Computed values

| Crystal | Symmetry | Functional | Result |
|---|---|---|---|
| Fe2Hf3Ir | P4/mmm, no. 123 | r2SCAN | nearest-neighbour Hf–Fe distance 2.70 angstrom; nearest-neighbour Hf–Ir distance 2.82 angstrom |
| Cl6PuTl2 | C2/m, no. 12 | r²SCAN+U | nearest-neighbour Pu–Cl distance 2.59 angstrom; nearest-neighbour Tl–Cl distance 3.24 angstrom |